First-principles data

[r2SCAN] Hg2Cd (I4/mmm): 5d-projected local density of states at the Fermi level per eV per mercury atom = 0.008, 4d-projected local density of states at the Fermi level per eV per cadmium atom = 0.002
[r2SCAN] La2FePt3Ge4 (P-4m2): shear modulus = 39.0 GPa, Young's modulus = 106 GPa, Poisson's ratio = 0.36, theoretical density = 10.4 g/cc, bulk modulus = 127 GPa, elastic anisotropy index Aᵁ = 0.99
[r2SCAN+rVV10] CsNaTlSb (R3m): E(VB) − E(VB−1) = 0.46 eV
[r2SCAN+rVV10] Cs2PuI4Cl2 (C2/m): formation enthalpy = -1.76 eV per atom
[r2SCAN] Ca₂Ni₃IrP₄ (P4̄m2): electric field gradient (EFG) Vzz at calcium nuclei = 0.29 ×10²¹ V/m², asymmetry parameter η of the Ca EFG tensor = 0.76, absolute value of the nuclear quadrupole coupling constant of calcium = 0.288 MHz, highest-frequency Ca NQR line = 0.058 MHz
[AM05] BaLa2In2Se7 (Pbam): atomic volume = 27.1 Å³/atom
[r2SCAN] SrZn₂Ge₂ (I4/mmm): occupation n_3d per Zn atom = 10, zinc 3d band centre (filled states only, Fermi level at zero) = -8.01 eV, occupation n_4s per Ge atom = 1.6, germanium 4s band centre (filled states only, Fermi level at zero) = -9.18 eV, occupation n_4p per Ge atom = 3.8, germanium 4p band centre (filled states only, Fermi level at zero) = -3.32 eV
[HSE06] CdAlAsSe (R3m), aluminum antisite on the cadmium site (Al(Cd)): (+/0) donor level above the valence band = 1.99 eV, (+/0) donor level below the conduction band = 0.02 eV
[r2SCAN] Ca₅Ga₄ (C2/m): formation enthalpy = -0.47 eV per atom
[r2SCAN] amorphous B62N38 at 2.147 g/cm³ (remark: a learned potential made the glass): dielectric constant κ (static) = 8.28
[r2SCAN+U] Ba3Ta2VO9 (P-3m1): energy above the hull (EAH) = 0.0 meV atom⁻¹, theoretical density = 7.82 g/cc, heat of formation with spin-orbit effects included = -3.296 eV per atom
[r2SCAN+SOC] IrIn6 (P4/mmm), +3% biaxial strain in the (110) plane: near-Fermi-level density of states (DOS, window half-width ≈ 0.2 eV) = 0.450 states/eV per atom
[r2SCAN] (0001)-oriented IrZn₂Ge surface (P6₃/mmc), d_slab = 8.2 Å: average distance from each atom to its closest neighbor = 2.494 Å, distance between the top and bottom atomic planes of the slab = 6.454 Å, minimum interatomic distance = 2.408 Å
[r2SCAN] V4AlC3 MAX phase (P63/mmc): phonon cut-off frequency ν_max = 753 cm⁻¹, average phonon frequency = 420 cm⁻¹, first-moment Debye temperature = 806 K, maximum phonon gap = 134 cm⁻¹, zero-point vibrational energy (ZPVE) = 78.2 meV atom⁻¹, constant-volume specific heat (Cv, 298 K) = 0.530 J/g·K
[r2SCAN+rVV10] Ba₂AlTe₄ (P2₁/m) (remark: has imaginary modes; without LO-TO splitting): highest optical phonon frequency at Γ = 338 cm⁻¹
[r2SCAN+U] orthorhombic YMnO3 (Pnma): occupation n_4d per Y atom = 1.2, mean energy of the filled yttrium 4d states measured from the valence band edge = -4.31 eV, occupation n_3d per Mn atom = 4.9, mean energy of the filled manganese 3d states measured from the valence band edge = -4.24 eV, occupation n_2p per O atom = 5.0, mean energy of the filled oxygen 2p states measured from the valence band edge = -3.81 eV